Calculations on Li7Sn3 (P21/m) with DFT (r2SCAN) yield a states at Fermi level with spin-orbit coupling of 0.16 per eV per atom. Calculations on CrAlB4 (Immm) with DFT (r2SCAN) yield an absorption of a small sphere in water (400 to 700 nm) of 11 μm²/μm³ and an absorption of a small sphere in water (700 to 1350 nm) of 6.3 μm²/μm³. With DFT (r2SCAN), we obtain for V5MoRu2 (I4/mmm) a width of hyperbolic range of 0.00 eV and a mean interband ε2 from 800 to 2500 nm of 56. Calculations on ScCo6Al5 (Cmmm) with DFT (r2SCAN) yield an electrons per atom (filled shells, Sc 3d) of 2.1, a band centre from the Fermi level (filled shells, Sc 3d) of -2.61 eV, an electrons per atom (filled shells, Co 3d) of 8.0, a band centre from the Fermi level (filled shells, Co 3d) of -1.97 eV, an electrons per atom (filled shells, Al 3p) of 2.4 and a band centre from the Fermi level (filled shells, Al 3p) of -4.06 eV.